DFT results

Crystal & Space group & Theory & Average electronic dielectric constant & Average polar optical phonon (POP) energy [meV] & Mean phonon frequency [meV] \\
\hline
BaSr$_{3}$Ti$_{4}$O$_{12}$ & No. 107 & DFT (r2SCAN) & 5.50 & 83 & 40 \\